Simulation summary

| Crystal | Space group | Theory | Result |
|---|---|---|---|
| NbZrTiN3 | Fmm2 | r2SCAN meta-GGA | unit cell volume (Z = 4) 261.0 Å³; volume per atom 10.87 Å³ |
| InAlSb2 | P-4m2 | PET-OMAD-S (machine-learned potential) | unit cell volume 253.8 Å³; number of atoms in the cell 8 |
| CTe2 | Ibam | HSE06+D3(BJ) | unit cell volume (12 atoms) 357.6 Å³ |
| Nb3C2 | P4/mbm | DFT (PBEsol) | unit cell volume (Z = 2) 118.4 Å³; volume per atom 11.84 Å³ |